ScV2Pt9 (P4/mmm); r²SCAN; V magnetic moment 1.58 μB